Compound, Symmetry, Theory, Sb 5p orbital occupancy per atom, Occupied Sb 5p band center relative to the Fermi level [eV]
HfPd6Sb, P4/mmm, r²SCAN, 3.2, -4.73